Zn₂₈PdO₃₀ (Cm) by DFT-HSE06 → volume of the conventional unit cell 1408 Å³, number of atoms in the cell 118, volume per atom 11.93 Å³
Ag₁₂Mo₄O₁₇ (P-4) by r2SCAN+U → volume of the conventional unit cell (Z = 1) 504.6 Å³, volume per atom 15.29 Å³
neodymium oxytungstate (P2₁2₁2₁) by DFT-r2SCAN → volume of the unit cell (36 atoms) 512.6 Å³, volume per atom 14.24 Å³
PbTi₂SnO₆ (P4/mmm) by DFT-PBE → unit cell volume (10 atoms) 123.5 Å³
Pb₂WTiO₆ (C2/m) by PET-OMat-S (machine-learned potential) → unit cell volume (20 atoms) 263.0 Å³
MgCo2O4 (Imma) by DFT-r2SCAN → unit cell volume 270.8 Å³, number of formula units Z 4, volume per atom 9.670 Å³
Ba₂Cu₂NiS₄ (Fddd) by r2SCAN+rVV10 → unit-cell volume (Z = 8) 1524 Å³
cesium tetrachloromanganate(II) (P2₁/m) by r2SCAN+U+rVV10 → cell volume V 465.2 Å³, number of atoms in the cell 14, volume per atom 33.23 Å³
ZrSi5C4Ge2 (R3) by DFT-r2SCAN → unit cell volume (hexagonal axes) 505.5 Å³, number of formula units Z 3
GaHfSbO₆ (Pc) by r2SCAN+rVV10 → unit cell volume (72 atoms) 790.6 Å³, volume per atom 10.98 Å³
In₉SnTe₆ (I4/m) by r2SCAN+rVV10 → unit cell volume (32 atoms) 959.0 Å³, volume per atom 29.97 Å³
Heusler Co₂NbAl (Fm-3m) by DFT-r2SCAN → cell volume V (16 atoms) 209.1 Å³